{"formula": "Y6As3P2Se", "sg": "C2/m", "xc": "r2SCAN", "elastic constant (C44) [GPa]": 83.8, "elastic constant (C55) [GPa]": 52.9, "elastic constant (C66) [GPa]": 49.6, "elastic constant (C15) [GPa]": 16.0, "elastic constant (C25) [GPa]": -8.6, "elastic constant (C35) [GPa]": -6.9}
{"formula": "(10-1) X1-lanthanum oxyorthosilicate surface", "case": "outermost layer O, subsurface 2 O and La", "xc": "r2SCAN", "filled surface states above valence top [eV]": 0.20, "tensile surface stress averaged over directions [N/m]": 0.5}
{"formula": "cubic Sc3InO", "sg": "Pm-3m", "xc": "r2SCAN", "colour CIELAB (L*)": 78, "colour CIELAB (a*)": -8, "colour CIELAB (b*)": -1, "colour CIELAB (C*)": 8}
{"formula": "orthorhombic Co2Ni2PdAs", "sg": "Cmcm", "case": "double counting: fixed, bands: r2scan, kelvin: 600", "xc": "r2SCAN+DMFT at 600 K with a fixed double counting, paramagnetic", "paramagnet's gap by DMFT [eV]": 0.0, "paramagnet's largest lasting local moment along one axis by DMFT [μB]": 0.74, "largest instantaneous local moment along one axis by DMFT [μB]": 1.59}
{"formula": "Hf3Si2/CdS(000-1) contact", "xc": "r2SCAN with HSE06 band edges", "remark": "this method failed a lab check: a barrier's change between two contacts on one III–V crystal; this method failed a lab check: a barrier's change between two nitrides or other such compounds on Si or Ge", "electron barrier [eV]": 0.46, "hole barrier [eV]": 1.71}
{"formula": "GdCdGa", "sg": "P-62m", "xc": "r2SCAN", "bulk modulus [GPa]": 72}
{"formula": "HfTaAs", "sg": "Pnma", "xc": "r2SCAN", "states at Fermi level with spin-orbit coupling [per eV per atom]": 0.41}
{"formula": "melt-quenched amorphous IGO (In:Ga = 67:33)", "xc": "r2SCAN+rVV10", "remark": "a learned potential made the glass", "Cahill-Pohl minimum thermal conductivity at 300 K [W/(m K)]": 0.89, "Cahill-Pohl minimum thermal conductivity at high temperature [W/(m K)]": 0.98, "longitudinal speed of sound [km/s]": 4.79, "transverse speed of sound [km/s]": 2.45}
{"formula": "ZnAl2GeSb4", "sg": "I-42m", "case": "temperature: 600, bands: hse06, carriers: electrons, doping: 19", "xc": "strained cells' levels (r2SCAN, without spin-orbit coupling)", "electrons' deformation potential [eV]": 2.3}
{"formula": "Cs3Ca(AsO4)2", "sg": "C2/m", "xc": "HSE06", "sizes of the largest moments within atomic spheres (O) [μB]": 0.38}
{"formula": "NpNi", "sg": "Fd-3m", "xc": "r2SCAN", "energy above hull [meV/atom]": 0.0, "cohesive energy [eV/atom]": 4.78, "density [g/cm³]": 16.41, "formation energy with spin-orbit coupling [eV/atom]": -0.255}
{"formula": "tetragonal Ru2IrNi2Al5", "sg": "P4mm", "case": "[100] axis strained uniaxially by +1.5%", "xc": "SCAN", "calculated band gap [eV]": 0.00}
{"formula": "monoclinic CsO3 (cesium ozonide)", "sg": "P2_1/c", "xc": "r2SCAN", "calculated least direct gap [eV]": 1.75}
{"formula": "triclinic KSe2I4", "sg": "P1", "xc": "r2SCAN+rVV10", "electrons per atom (filled shells, K 3p)": 6.0, "band centre from the valence band top (filled shells, K 3p) [eV]": -13.26, "electrons per atom (filled shells, Se 4p)": 4.1, "electrons per atom (filled shells, I 5p)": 5.2, "band centre from the valence band top (filled shells, I 5p) [eV]": -1.75}
{"formula": "monoclinic Si4Ge2SnC", "sg": "Cm", "xc": "PBEsol", "volume [Å³/atom]": 19.7}
{"formula": "Nb2Be", "sg": "I4/mcm", "xc": "r2SCAN", "bulk modulus [GPa]": 171}